Calculated properties

## Heusler ScCu2In [Fm-3m]
DFT-PBE results
unit cell volume (Z = 4): 265.8 Å³

## Tl₃AsS₄ [Pnma]
r²SCANh results
unit cell volume: 915.2 Å³
number of atoms in the cell: 32

## LiNbS3 [R-3c]
DFT-PBEsol results
unit cell volume (hexagonal axes): 573.1 Å³
number of formula units Z: 6

## BaSc₅Ru₄ [P4/nmm]
DFT-r2SCAN results
unit cell volume: 467.6 Å³
number of formula units Z: 2

## Na₂Li₂CaP₂ [R3̄m]
DFT-r2SCAN results
unit cell volume (hexagonal axes): 409.3 Å³
number of atoms in the cell: 21

## Sr3Mn2Cu2As4 [Immm]
DFT-r2SCAN results
unit cell volume (Z = 2): 493.0 Å³

## rock-salt PuSb
r²SCAN+rVV10 results
unit cell volume (8 atoms): 253.0 Å³
volume per atom: 31.62 Å³

## La₂O₂S [Amm2]
DFT-r2SCAN results
unit cell volume: 210.3 Å³
number of atoms in the cell: 10

## Ga₅SbAs₂Se₃ [Pmm2]
DFT-PBEsol results
unit cell volume (11 atoms): 273.2 Å³

## Ag₃Zn₃Ga₂ [C2/m]
DFT-r2SCAN results
unit cell volume: 258.6 Å³
number of formula units Z: 2
volume per atom: 16.16 Å³

## Na₂NiO₂ [Immm]
DFT (LDA) results
unit cell volume: 116.0 Å³
number of formula units Z: 2

## tetragonal SrZrO3 [I4/mcm]
DFT-PBEsol results
unit cell volume (20 atoms): 274.9 Å³